{"formula": "trigonal Cl6RbSnY", "sg": "P312", "xc": "r2SCAN+rVV10", "E_hull [meV/atom]": 53, "cohesive energy [eV atom⁻¹]": 3.95, "mass per unit volume [g/cm^3]": 2.81, "formation enthalpy with spin-orbit coupling [eV atom⁻¹]": -2.107}
{"formula": "rhombohedral KLaTe2", "sg": "R-3m", "case": "iodine dopant on a tellurium site", "xc": "HSE06", "transition level ε(0/+) measured from the VBM [eV]": 2.14, "transition level ε(0/+) measured down from the CBM [eV]": 0.06}
{"formula": "tetragonal Ag2CuS4Sb", "sg": "I-42m", "xc": "r2SCAN", "vibrational free energy at 50 K [meV/atom]": 29, "vibrational free energy at 100 K [meV/atom]": 23, "vibrational free energy at 200 K [meV/atom]": -1, "vibrational free energy at 298 K [meV/atom]": -35, "vibrational free energy at 600 K [meV/atom]": -183, "vibrational free energy at 1000 K [meV/atom]": -439}
{"formula": "CaLaPt2P2", "sg": "P-3m1", "xc": "r2SCAN", "imaginary part of the interband dielectric function at 0.5 eV": 12, "imaginary part of the interband dielectric function at 0.75 eV": 20, "imaginary part of the interband dielectric function at 1 eV": 28, "imaginary part of the interband dielectric function at 1.25 eV": 24, "imaginary part of the interband dielectric function at 1.5 eV": 16, "imaginary part of the interband dielectric function at 2 eV": 6.8}